HSE predicts that InSbSe [Pnma] has a calculated minimum vertical gap between the valence and conduction bands of 1.61 eV.

r2SCAN + spin-orbit coupling gives Li₂AuTl intermetallic [F-43m] (remark: The undoped crystal's own electrons and holes change the coefficient by 10 μV/K or more up to 10²¹ per cm³ at 300 K, up to 10²¹ at 600 K and up to 10²¹ at 900 K, and the second set's often at heavier doping and lower temperature too. Those values, of which some even have their sign reversed, hang on the overlap, and on giving electrons and holes the same relaxation time. r2SCAN can close a real gap. HSE06 gives these bands no gap) a Seebeck coefficient S of the undoped material at 300 K of 0 μV K⁻¹, a Seebeck coefficient S of the undoped material at 600 K of -1 μV K⁻¹ and a Seebeck coefficient S of the undoped material at 900 K of -1 μV K⁻¹.